DFT results

orthorhombic Co1 Er1 Sn1 (space group Pnma, No. 62); r²SCAN; energy above hull: 27 meV/atom; states at Fermi level: 0.53 per eV per atom; unenhanced Sommerfeld coefficient: 3.75 mJ/(mol K²); density: 9.36 g/cm³; net moment without 4f moments: 0.00 μB per formula unit; formation energy with spin-orbit coupling: -0.500 eV/atom